Calculated properties

Ti2NbAl3 (P-6m2) was studied in MACE-MPA-0 (machine-learned potential), where its cell volume V (6 atoms) equals 100.6 Å³.